compound & space group & system & method & result \\
\hline
cubic Sr$_{2}$CaWO$_{6}$ & - & - & r²SCAN & incompressibility 129 GPa \\
Y$_{2}$Ru$_{3}$Zn & R$\bar{3}$m & - & r²SCAN & V/N 18 Å³/atom \\
Cu2Sb-type manganese aluminum germanide & - & +2% equibiaxial strain in (110) & PBEsol+DMFT & maximum dynamically screened moment of a d shell in the paramagnetic state 2.287 Bohr magnetons; largest equal-time local magnetic moment of any d shell 2.804 Bohr magnetons \\
C$_{10}$H$_{4}$Cl$_{6}$N$_{2}$ & C2/c & - & r2SCAN+rVV10 & energy above the hull (EAH) 224 meV atom⁻¹; E$_{coh}$ 4.78 eV per atom; ρ$_{calc}$ 1.92 g/cm3 \\